First-principles data

compound & space group & theory & remark & result \\
\hline
tetragonal manganese tantalate & P4₂/mnm & HSE06 hybrid DFT & - & unit-cell volume (Z = 2) 212.4 Å³; volume per atom 11.80 Å³ \\
rhombohedral TlPbF₃ & R3c & r2SCAN meta-GGA & - & unit-cell volume (hexagonal axes, Z = 6) 593.7 Å³ \\
trigonal InSbCl₆ & P312 & DFT-LDA & - & unit-cell volume 211.8 Å³; number of formula units Z 1 \\
grattarolaite (Fe₃O₃(PO₄)) & - & r2SCAN meta-GGA & - & unit-cell volume (hexagonal axes) 380.2 Å³; number of formula units Z 3 \\
CaMg2PBi & P3m1 & PET-OMAD-S (machine-learned potential) & - & unit-cell volume 125.5 Å³; number of atoms in the cell 5 \\
hexagonal Pt₄GeSi & P6̄m2 & PET-MAD-S 1.6 (machine-learned potential) & doubtful: it relaxed to a cell whose proportions differ from the given one's by over 8% & unit-cell volume 89.48 Å³; number of formula units Z 1 \\
triclinic KB₂C₄N & P1̄ & r2SCAN+rVV10 & - & unit-cell volume (Z = 4) 413.4 Å³; volume per atom 12.92 Å³ \\
tetragonal YLu₂Au₃ & P4/mmm & r2SCAN meta-GGA & - & unit-cell volume 132.4 Å³; number of atoms in the cell 6; volume per atom 22.06 Å³ \\
orthorhombic sodium diselenide & Amm2 & r2SCAN meta-GGA & - & unit-cell volume (24 atoms) 624.7 Å³; volume per atom 26.03 Å³ \\
Y2Al3 & Cmcm & PET-OMat-S (machine-learned potential) & - & unit-cell volume (Z = 4) 449.7 Å³ \\
hexagonal CsLaO₂ & P6₃/mmc & r2SCAN+rVV10 & - & unit-cell volume 166.5 Å³; number of atoms in the cell 8; volume per atom 20.81 Å³ \\
orthorhombic BaZn₂AlSi & Fmm2 & vdW-DF3-opt2 & - & unit-cell volume (Z = 4) 423.5 Å³ \\
Cu2CdSiS4 & Pmn21 & r2SCAN meta-GGA & - & unit-cell volume (Z = 2) 305.9 Å³ \\
orthorhombic BaCoSi₂ & Pmmn & r2SCAN meta-GGA & - & unit-cell volume 161.8 Å³; number of atoms in the cell 8 \\
HfZr2N3 & P-3m1 & r2SCAN meta-GGA & - & unit-cell volume 142.6 Å³; number of formula units Z 2 \\
monoclinic Ba₂CN₂Br₂ & C2/m & r2SCAN meta-GGA & - & unit-cell volume (Z = 2) 375.6 Å³ \\